First-principles data

Q: What does r²SCAN give for stillwellite-type SrBPO5?
A: The per cent change in a-axis length for a unit-cell volume change of 1 per cent is 0.36 and the linear strain along c (%) per 1% increase in volume is 0.28.

Task: estimate the r²SCAN result for orthorhombic Zr6O2N in Pnnm.
Answer: CIELAB lightness L* 75, CIELAB a* 0.00, CIELAB b* 2 and C*_ab 2

Task: estimate the r²SCAN result for monoclinic SrAlH4I in C2/m.
Answer: V_zz(Sr) -0.99 ×10²¹ V/m², EFG asymmetry parameter η at the Sr site 0.87, abs(C_Q) for Sr 7.28 MHz, highest ν_NQR(Sr) 1.13 MHz, V_zz(Al) 1.94 ×10²¹ V/m² and EFG asymmetry parameter η at the Al site 0.42

Task: estimate the r2SCAN+rVV10 with HSE06 band edges result for a Hg-on-Te antisite defect in cubic MgHg3Te4 in P-43m.
Answer: (2+/0) transition level above the valence band 0.53 eV and (2+/0) transition level below the conduction band 0.23 eV